Task: estimate the r²SCAN+rVV10, harmonic result for Ge19Sb4I4 (P-43n, #218) (element: Sb).
Answer: ω_upper/ω_lower of the lowest phonon gap (r2SCAN, 1 if none) 1, phonon zero-point energy computed with the r2SCAN functional 29.5 meV atom⁻¹, r2SCAN vibrational entropy at 298 K 980 J/(mol K), mean vibration frequency of antimony atoms with the r²SCAN meta-GGA 142 cm^-1, antimony mean force constant ⟨F⟩ calculated with r2SCAN 179 N/m and square root of the one-axis MSD of antimony atoms at 0 K calculated with the r²SCAN functional 0.0363 Å

Task: estimate the r²SCAN, harmonic result for calcite-type aluminum orthoborate (AlBO3).
Answer: ω_upper/ω_lower of the lowest phonon gap (r2SCAN, 1 if none) 1.03, phonon zero-point energy computed with the r2SCAN functional 114.5 meV atom⁻¹ and r2SCAN vibrational entropy at 298 K 45.5 J/(mol K)

Q: What does r²SCAN+rVV10, harmonic give for Ba2AuN (P6_3/mmc, #194)?
A: The ω_upper/ω_lower of the lowest phonon gap (r2SCAN, 1 if none) is 1.13, the phonon zero-point energy computed with the r2SCAN functional is 21.6 meV atom⁻¹ and the r2SCAN vibrational entropy at 298 K is 188.4 J/(mol K).

Q: What does r²SCAN+rVV10, harmonic give for Ni5SiSe2 (I4/mmm)?
A: The ω_upper/ω_lower of the lowest phonon gap (r2SCAN, 1 if none) is 1, the phonon zero-point energy computed with the r2SCAN functional is 39.5 meV atom⁻¹ and the r2SCAN vibrational entropy at 298 K is 222.4 J/(mol K).

Task: estimate the r²SCAN, harmonic result for Cs2ZrSeCl4 (P4mm, #99).
Answer: ω_upper/ω_lower of the lowest phonon gap (r2SCAN, 1 if none) 1, phonon zero-point energy computed with the r2SCAN functional 22.6 meV atom⁻¹ and r2SCAN vibrational entropy at 298 K 363.2 J/(mol K)

Task: estimate the r²SCAN+rVV10, harmonic result for Na4(O2)(OH)2 (Cmce, #64).
Answer: ω_upper/ω_lower of the lowest phonon gap (r2SCAN, 1 if none) 1.33, phonon zero-point energy computed with the r2SCAN functional 99.2 meV atom⁻¹, r2SCAN vibrational entropy at 298 K 212 J/(mol K) and r²SCAN-calculated harmonic lattice heat capacity Cv at 298 K 190 J/(mol K)

Task: estimate the r²SCAN+rVV10, harmonic result for Pd3W4S14 (P312, #149).
Answer: ω_upper/ω_lower of the lowest phonon gap (r2SCAN, 1 if none) 1.11, phonon zero-point energy computed with the r2SCAN functional 49.4 meV atom⁻¹ and r2SCAN vibrational entropy at 298 K 500 J/(mol K)

Q: What does r²SCAN, harmonic give for K5Ag2Se2Cl3 (I4/mmm, #139)?
A: The ω_upper/ω_lower of the lowest phonon gap (r2SCAN, 1 if none) is 1, the phonon zero-point energy computed with the r2SCAN functional is 19.8 meV atom⁻¹ and the r2SCAN vibrational entropy at 298 K is 533 J/(mol K).

Q: What does r²SCAN+rVV10, harmonic give for Pd3S4Cl2 (C2/m, #12)?
A: The ω_upper/ω_lower of the lowest phonon gap (r2SCAN, 1 if none) is 1.2, the phonon zero-point energy computed with the r2SCAN functional is 40.9 meV atom⁻¹, the r2SCAN vibrational entropy at 298 K is 265.5 J/(mol K) and the r²SCAN-calculated harmonic lattice heat capacity Cv at 298 K is 200.7 J/(mol K).

Q: What does r²SCAN+rVV10, harmonic give for Li2PbBi (Fm-3m, #225)?
A: The ω_upper/ω_lower of the lowest phonon gap (r2SCAN, 1 if none) is 3.01, the phonon zero-point energy computed with the r2SCAN functional is 26.4 meV atom⁻¹ and the r2SCAN vibrational entropy at 298 K is 172.0 J/(mol K).

Q: What does r²SCAN, harmonic give for LiNpO4 (R-3m) (element: Li)?
A: The ω_upper/ω_lower of the lowest phonon gap (r2SCAN, 1 if none) is 1.22, the phonon zero-point energy computed with the r2SCAN functional is 62.1 meV atom⁻¹, the r2SCAN vibrational entropy at 298 K is 135.0 J/(mol K), the r²SCAN-calculated harmonic lattice heat capacity Cv at 298 K is 117.6 J/(mol K), the mean vibration frequency of lithium atoms with the r²SCAN meta-GGA is 187 cm^-1 and the square root of the one-axis MSD of lithium atoms at 298 K calculated with the r²SCAN functional is 0.244 Å.

Task: estimate the r²SCAN, harmonic result for BeGeF6 (R-3, #148).
Answer: ω_upper/ω_lower of the lowest phonon gap (r2SCAN, 1 if none) 1, phonon zero-point energy computed with the r2SCAN functional 66.9 meV atom⁻¹ and r2SCAN vibrational entropy at 298 K 141.6 J/(mol K)

Task: estimate the r²SCAN, harmonic result for BeClF (P2_12_12_1, #19).
Answer: ω_upper/ω_lower of the lowest phonon gap (r2SCAN, 1 if none) 1.07, phonon zero-point energy computed with the r2SCAN functional 69.7 meV atom⁻¹, r2SCAN vibrational entropy at 298 K 64.5 J/(mol K) and r²SCAN-calculated harmonic lattice heat capacity Cv at 298 K 55.5 J/(mol K)

Q: What does r²SCAN+D4, harmonic give for gold monochloride (AuCl) (Cmme, #67)?
A: The ω_upper/ω_lower of the lowest phonon gap (r2SCAN, 1 if none) is 1.64, the phonon zero-point energy computed with the r2SCAN functional is 25.3 meV atom⁻¹, the r2SCAN vibrational entropy at 298 K is 91.4 J/(mol K) and the r²SCAN-calculated harmonic lattice heat capacity Cv at 298 K is 47.2 J/(mol K).
In experiments on AuCl (I41/amd), the heat capacity is 48.7 J/(mol K) (298 K).

Task: estimate the r²SCAN+rVV10, harmonic result for Sm3Mg2N5S2 (P4/nmm, #129).
Answer: ω_upper/ω_lower of the lowest phonon gap (r2SCAN, 1 if none) 4.39, phonon zero-point energy computed with the r2SCAN functional 54.0 meV atom⁻¹ and r2SCAN vibrational entropy at 298 K 323 J/(mol K)

Q: What does r²SCAN, harmonic give for Lu3AlO6 (R-3, #148)?
A: The ω_upper/ω_lower of the lowest phonon gap (r2SCAN, 1 if none) is 1.28, the phonon zero-point energy computed with the r2SCAN functional is 65.4 meV atom⁻¹ and the r2SCAN vibrational entropy at 298 K is 193 J/(mol K).

Q: What does r²SCAN+rVV10, harmonic give for Fr2Ac3SbPo4 (R-3m, #166)?
A: The ω_upper/ω_lower of the lowest phonon gap (r2SCAN, 1 if none) is 1, the phonon zero-point energy computed with the r2SCAN functional is 12.3 meV atom⁻¹ and the r2SCAN vibrational entropy at 298 K is 559 J/(mol K).

Task: estimate the r²SCAN, harmonic result for Ta3NTe3 (P6_3/m, #176) (element: Te).
Answer: ω_upper/ω_lower of the lowest phonon gap (r2SCAN, 1 if none) 1.13, phonon zero-point energy computed with the r2SCAN functional 29.8 meV atom⁻¹, r2SCAN vibrational entropy at 298 K 250.6 J/(mol K), mean vibration frequency of tellurium atoms with the r²SCAN meta-GGA 142 cm^-1, tellurium mean force constant ⟨F⟩ calculated with r2SCAN 169 N/m and square root of the one-axis MSD of tellurium atoms at 0 K calculated with the r²SCAN functional 0.0332 Å

Q: What does r²SCAN+rVV10, harmonic give for actinium phosphide (AcP) (Fm-3m, #225)?
A: The ω_upper/ω_lower of the lowest phonon gap (r2SCAN, 1 if none) is 1.11, the phonon zero-point energy computed with the r2SCAN functional is 27.2 meV atom⁻¹ and the r2SCAN vibrational entropy at 298 K is 75.4 J/(mol K).

Q: What does r²SCAN, harmonic give for CaNiH3 (Pm-3m, #221) (element: Ni)?
A: The ω_upper/ω_lower of the lowest phonon gap (r2SCAN, 1 if none) is 2.69, the phonon zero-point energy computed with the r2SCAN functional is 120.7 meV atom⁻¹, the r2SCAN vibrational entropy at 298 K is 64.5 J/(mol K), the mean vibration frequency of nickel atoms with the r²SCAN meta-GGA is 169 cm^-1, the nickel mean force constant ⟨F⟩ calculated with r2SCAN is 118 N/m and the square root of the one-axis MSD of nickel atoms at 0 K calculated with the r²SCAN functional is 0.0433 Å.

Q: What does r²SCAN+D4, harmonic give for Zr2TiO3S3 (P31m, #157)?
A: The ω_upper/ω_lower of the lowest phonon gap (r2SCAN, 1 if none) is 1.04, the phonon zero-point energy computed with the r2SCAN functional is 55.0 meV atom⁻¹ and the r2SCAN vibrational entropy at 298 K is 198.0 J/(mol K).

Q: What does r²SCAN+rVV10, harmonic give for thorium monoselenide (ThSe) (P4/nmm, #129) (at: M)?
A: The ω_upper/ω_lower of the lowest phonon gap (r2SCAN, 1 if none) is 1.65, the phonon zero-point energy computed with the r2SCAN functional is 23.8 meV atom⁻¹, the r2SCAN vibrational entropy at 298 K is 81.4 J/(mol K) and the r2SCAN minimum phonon frequency at M (imaginary modes shown as negative) is 45 cm^-1.

Task: estimate the r²SCAN, harmonic result for LaPtSb (F-43m, #216) (element: Pt).
Answer: ω_upper/ω_lower of the lowest phonon gap (r2SCAN, 1 if none) 1.08, phonon zero-point energy computed with the r2SCAN functional 18.5 meV atom⁻¹, r2SCAN vibrational entropy at 298 K 139.8 J/(mol K), mean vibration frequency of platinum atoms with the r²SCAN meta-GGA 59 cm^-1, platinum mean force constant ⟨F⟩ calculated with r2SCAN 48 N/m and square root of the one-axis MSD of platinum atoms at 0 K calculated with the r²SCAN functional 0.0418 Å

Task: estimate the r²SCAN, harmonic result for titanium mononitride (TiN) (P6_3/mmc, #194).
Answer: ω_upper/ω_lower of the lowest phonon gap (r2SCAN, 1 if none) 1.15, phonon zero-point energy computed with the r2SCAN functional 73.8 meV atom⁻¹ and r2SCAN vibrational entropy at 298 K 29.4 J/(mol K)
Experiment gives TiN (Fm-3m) a standard entropy of 30.29 J/(mol K) (298 K).